W2Se3Te (P3m1, trigonal) was studied in optB88-vdW, where its cell volume equals 136.8 Å³ and its number of atoms in the cell equals 6.